With PET-OMat-S (machine-learned potential), we obtain for Ge3Hf3N8 in Pm a volume of the conventional unit cell of 206.7 Å³ and a number of atoms in the cell of 14.

With r²SCAN, we obtain for MgCrON in P4/mmm a volume of the conventional unit cell of 36.96 Å³, a number of formula units Z of 1 and a volume per atom of 9.240 Å³.

With BEEF-vdW, we obtain for hexagonal Rn in P6_3/mmc, No. 194 a unit cell volume of 160.6 Å³ and a number of atoms in the cell of 2.

Calculations on triclinic (PH4)Cl·3HF in P1, No. 1 with r2SCAN+rVV10 yield a unit cell volume of 127.2 Å³ and a number of formula units Z of 1.

With MACE-MPA-0 (machine-learned potential), we obtain for MoAl in Cm a volume of the conventional unit cell (Z = 6) of 181.1 Å³.

Calculations on tetragonal InCoCu2Sn8 in I4/mmm, No. 139 with r2SCAN+rVV10 yield a unit-cell volume (24 atoms) of 553.0 Å³ and a volume per atom of 23.04 Å³.

Calculations on tetragonal Bi2Pd with PBE+D3(BJ) yield a cell volume of 144.1 Å³, a number of formula units Z of 2 and a volume per atom of 24.02 Å³.

Calculations on orthorhombic YZn3 in Pnma, No. 62 with r²SCAN yield a conventional cell volume of 288.5 Å³ and a number of atoms in the cell of 16.

With LDA, we obtain for cubic CaCuH3 in Pm-3m, No. 221 a conventional cell volume of 43.86 Å³, a number of formula units Z of 1 and a volume per atom of 8.772 Å³.

With LDA, we obtain for RbSiO in I4/mmm a cell volume (Z = 4) of 282.3 Å³ and a volume per atom of 23.52 Å³.

Calculations on orthorhombic TiO(SO4) in Pnma, No. 62 with r²SCAN yield a cell volume V (Z = 4) of 384.4 Å³ and a volume per atom of 13.73 Å³.

Calculations on GeSiO4 in P21/c with r²SCAN yield a unit cell volume of 95.27 Å³ and a number of atoms in the cell of 12.

Calculations on trigonal MgCdS2 in P3m1, No. 156 with PET-OMat-S (machine-learned potential) yield a unit cell volume of 98.45 Å³ and a number of atoms in the cell of 4.

Calculations on orthorhombic Y2Cu3 in Cmce, No. 64 with r²SCAN yield a unit cell volume (Z = 4) of 377.6 Å³.

Calculations on monoclinic LiY2CuSe4 in Pm, No. 6 with HSE06 yield a cell volume (8 atoms) of 192.9 Å³.

Calculations on tetragonal Si3Ge7 in I-4m2, No. 119 with GFN1-xTB (tight binding) yield a unit cell volume (20 atoms) of 470.7 Å³ and a volume per atom of 23.53 Å³.

Calculations on orthorhombic Cu3Se2 in Cmm2, No. 35 with PET-MAD-S 1.6 (machine-learned potential) yield a volume of the unit cell of 346.9 Å³ and a number of atoms in the cell of 20.

With r²SCAN, we obtain for MnAl4 in I4/m (remark: doubtful) a unit-cell volume of 146.7 Å³ and a number of atoms in the cell of 10.

Calculations on La4C2Cl5 in Immm with r2SCAN+rVV10 yield a cell volume of 538.8 Å³ and a number of atoms in the cell of 22.

Calculations on Ca4S3 in R-3m with r²SCAN yield a conventional cell volume (hexagonal axes) of 547.1 Å³ and a number of formula units Z of 3.

Calculations on rhombohedral AlPtS2 in R-3m, No. 166 with r²SCAN yield a unit cell volume (hexagonal axes) of 214.3 Å³, a number of formula units Z of 3 and a volume per atom of 17.85 Å³.

With r²SCAN, we obtain for hexagonal MnAs in P6_3/mmc, No. 194 a unit-cell volume (8 atoms) of 143.0 Å³ and a volume per atom of 17.88 Å³.

Calculations on cubic Ba2RuH6 in Fm-3m, No. 225 with r2SCAN+rVV10 yield a unit-cell volume of 509.0 Å³ and a number of atoms in the cell of 36.

With PBEsol, we obtain for monoclinic WCu2Al8 in C2/m, No. 12 a volume of the conventional unit cell (Z = 2) of 322.8 Å³.